Formula; Space group; experiment; Functional; Remark; Result
monoclinic HgIn4P4S; Cm, no. 8; -; r2SCAN+rVV10; -; "density 5.31 g/cm³; energy relative to the most stable decomposition products 20 meV/atom; cohesive energy per atom 3.20 eV per atom"
amorphous Nb69Ti31 oxide; -; -; r2SCAN+rVV10; a learned potential made the glass; density 4.19 g/cm³
tetragonal Mg2SnSiN4; I-4, no. 82; -; GGA-PBEsol; -; "density 4.274 g/cm³; average nearest-neighbour interatomic distance 1.885 Å; unit cell dimension a 4.713 Å; cell length c 8.796 Å; average Mg-site bond length (4 nearest neighbors) 2.096 Å"
glassy Se0.69Ge0.31; -; -; r2SCAN+rVV10; a learned potential made the glass; "density 4.140 g/cm³; elastic modulus 15.531 GPa; mean number of nearest neighbours 2.620; bond length (mean) 2.378 Å; ΔE_f -0.183 eV per atom"
glassy Al0.61Hf0.18Si0.14Zr0.07Ox; -; -; r2SCAN+rVV10; a learned potential made the glass; density 4.74 g/cm³
rhombohedral La3Pd4; R-3, no. 148; -; r²SCAN; -; "density 8.51 g/cm³; energy relative to the most stable decomposition products 8 meV/atom; cohesive energy per atom 4.88 eV per atom; N(E_F) 0.60 per eV per atom"
glassy Hf0.86Zr0.08Al0.06Ox; -; -; r2SCAN+rVV10; a learned potential made the glass; "density 9.047 g/cm³; elastic modulus 153.471 GPa; mean number of nearest neighbours around a cation 6.411; bond length (mean) 2.096 Å; ΔE_f -3.700 eV per atom"
glassy silicon boron calcium oxynitride (Si0.62B0.28Ca0.1O0.573N0.791); -; -; r2SCAN+rVV10; a learned potential made the glass; "density 2.583 g/cm³; elastic modulus 130.399 GPa; mean number of nearest neighbours around a cation 3.899; bond length (mean) 1.763 Å; ΔE_f -1.774 eV per atom"
trigonal LaSc3InN5; P3, no. 143; -; r²SCAN; -; "density 5.63 g/cm³; energy relative to the most stable decomposition products 89 meV/atom; cohesive energy per atom 5.78 eV per atom"
Ra4Pb3Sn; Pmm2; -; r²SCAN; -; "density 7.64 g/cm³; energy relative to the most stable decomposition products 3 meV/atom; cohesive energy per atom 2.87 eV per atom; N(E_F) 0.28 per eV per atom"
tetragonal NdMg12; I4/mmm, no. 139; -; r²SCAN; -; "density 2.33 g/cm³; energy relative to the most stable decomposition products -2 meV/atom; N(E_F) 0.36 per eV per atom"
hexagonal ScBrCl; P63mc, no. 186; -; r2SCAN+rVV10; -; "density 3.69 g/cm³; energy relative to the most stable decomposition products 8 meV/atom; cohesive energy per atom 4.36 eV per atom"
monoclinic Ag2CdSnSe4; Pc, no. 7; Ag2CdSnSe4 (orthorhombic, Cmc21): density 5.821 g/cm³ (X-ray density); r²SCAN; -; "density 5.64 g/cm³; energy relative to the most stable decomposition products -12 meV/atom; cohesive energy per atom 2.94 eV per atom"
tetragonal ZnInAlS4; I-4, no. 82; -; r2SCAN+rVV10; -; "density 3.57 g/cm³; energy relative to the most stable decomposition products 22 meV/atom; cohesive energy per atom 3.91 eV per atom"
glassy Hf0.4Sc0.36Zr0.24Ox; -; -; r2SCAN+rVV10; a learned potential made the glass; "density 6.743 g/cm³; elastic modulus 145.300 GPa; mean number of nearest neighbours around a cation 6.379; bond length (mean) 2.120 Å; ΔE_f -3.739 eV per atom"
tetragonal In2Ga9Sn; P4/mmm, no. 123; -; r²SCAN; -; density 6.66 g/cm³